r²SCAN gives CaSc₂Pd₄Zn (space group R-3m) a bulk modulus B_0 of 66 GPa.
r2SCAN+rVV10 gives EuAg2SnSe4 (space group I222) a Eu-site μ_spin magnitude (incl. SOC) of 6.88 μ_B.
HSE06 gives Ge₃P₄ (space group Pnma) a calculated lowest direct bandgap of 1.20 eV and a theoretical density of 2.98 g/cc.
PBE0 gives Ta on the Hf site complexed with N on the O site in m-HfO₂ (remark: the host may rearrange around N_O–Ta_Hf(+5)) an ε(+3/+5) − E_v of 1.28 eV.
r²SCAN predicts that CrGe (space group Amm2) has a magnetic moment per atom of 0.00 μ_B/atom.
r²SCAN predicts that Ti₁₀CrBi₄Sb (space group I422) has a nearest-neighbour bond length d(Cr–Sb) of 2.67 angstrom, a Ti–Ti nearest-neighbor distance of 2.67 angstrom, a nearest-neighbour bond length d(Ti–Cr) of 2.73 angstrom and a nearest-neighbour bond length d(Ti–Bi) of 2.82 angstrom.
r²SCAN predicts that Nb₁₂ZnAl₃ (space group Pmmm) has a CIELAB lightness of 81, a colour parameter a* of 1, a CIE 1976 b* coordinate of 4 and a chroma (C*_ab) of 4.
r2SCAN+SOC gives beta-AuSe (remark: The undoped crystal's own electrons and holes change the coefficient by 10 μV/K or more up to 10²⁰ per cm³ at 300 K, up to 10²⁰ at 600 K and up to 10²⁰ at 900 K, and the second set's often at heavier doping and lower temperature too. Those values, of which some even have their sign reversed, hang on the overlap, and on giving electrons and holes the same relaxation time. r2SCAN can close a real gap. HSE06 gives these bands a gap of 0.15 eV) an intrinsic carrier conc. (T = 300 K) of 3.7e+19 cm^-3, an intrinsic carrier conc. (T = 600 K) of 7.3e+19 cm^-3 and an intrinsic carrier conc. (T = 900 K) of 1.2e+20 cm^-3.
r²SCAN predicts that Ca5Mg4 (space group C2/m) has a C_abs/V of a small sphere in water (400–700 nm) of 46 μm²/μm³ and a C_abs/V of a small sphere in water (700–1350 nm) of 4.2 μm²/μm³.
r²SCAN predicts that Mg₄TiN₄ (space group P-1) has a shear modulus of elasticity of 75.5 GPa, an E of 190 GPa, a transverse contraction ratio of 0.26, a theoretical density of 3.13 g/cc, a B of 132 GPa and a universal anisotropy factor A_U of 0.49.
PBEsol gives Rb₄IrO₄ (space group I4/m) (remark: not the ground state) a largest local magnetic moment (spin contribution) of 1.285 μ_B.
r2SCAN+rVV10 predicts that ZrTe₂(0001)/CuAl₂(101) has a W_sep of 0.675 J/m², a smallest cross-interface atomic separation of 2.66 angstrom and a ΔΦ (film relative to the substrate) of 0.306 eV.
r2SCAN+rVV10 predicts that C₁₇H₁₂N₂O₄ (space group P-1) has a m_e*[010] of 8.8 m0.
HSE06+SOC predicts that Pt₃Ga₇ (space group Im-3m) has an intrinsic σ/τ at 300 K of 510 ×10¹⁸ per Ω m s, an intrinsic σ/τ at 600 K of 510 ×10¹⁸ per Ω m s and an intrinsic σ/τ at 900 K of 500 ×10¹⁸ per Ω m s.
r²SCAN predicts that TbAu₂Si₂ (space group I4/mmm) has a spectral reflectance R(λ) at 450 nm of 50 %, a spectral reflectance R(λ) at 550 nm of 49 %, a spectral reflectance R(λ) at 633 nm of 47 % and a spectral reflectance R(λ) at 650 nm of 48 %.
r2SCAN+U predicts that ordered Ca₇Cd₀.₅Zn₀.₅O₈ (space group Pmmm) has a theoretical density of 3.83 g/cc and an E_compound − E_competing phases of 22 meV atom⁻¹.
r²SCAN gives the 119Sn Mössbauer spectrum of Ba3Pt8Sn (space group R3m) a δ(Sn) relative to CaSnO₃ or SnO₂ of 2.74 mm/s, a quadrupole splitting (QS) at the Sn site of 0.92 mm/s, an electric field gradient (EFG) V_zz at tin nuclei of -11.1 ×10²¹ V/m² and an EFG asymmetry (Sn) of 0.00.
PET-MAD-S 1.6 (machine-learned potential) gives Li2Se2SbPS2 (space group Pm) a shear modulus (VRH average) of 17.55 GPa, an isotropic Young's modulus in the Voigt–Reuss–Hill (VRH) scheme of 43.73 GPa, a polycrystalline Poisson's ratio ν (Hill average) of 0.246, a speed of sound (longitudinal, polycrystalline) of 3.746 km/s, a transverse sound velocity v_t of the polycrystalline aggregate of 2.175 km/s and a Debye temperature (elastic) of 257.4 K.
r²SCAN gives La2GaSi3 (space group Imm2) a Si–Si nearest-neighbor distance of 2.34 angstrom, a nearest-neighbour bond length d(Ga–Si) of 2.40 angstrom and a nearest-neighbour bond length d(La–Si) of 3.11 angstrom.
r2SCAN+rVV10 gives Tl₄Ag₆S₅ (space group P31m) a calculated energy gap of 0.50 eV.
r²SCAN gives Hf5VSb2 (space group I4/mcm) an average Bader charge of Hf of 0.90 e, an average Bader charge of V of -1.16 e and an average Bader charge of Sb of -1.67 e.
r2SCAN+rVV10 predicts that NaCa2Al4(CO3)4(OH)8Cl (space group P4/nmm) has an elastic constant C11 of 133 GPa, an elastic constant C12 of 57.6 GPa, an elastic constant C13 of 52.2 GPa, an elastic constant C33 of 117 GPa, an elastic constant C44 of 42.0 GPa and an elastic constant C66 of 27.6 GPa.
r2SCAN+SOC gives YScNi₁₀ (space group Pmmm) a spin contribution to the magnetization of 0.27 T.
r²SCAN gives Sr2IrAu3Ge4 (space group P-4m2) a N(E_F) including spin-orbit coupling of 0.48 per eV per atom.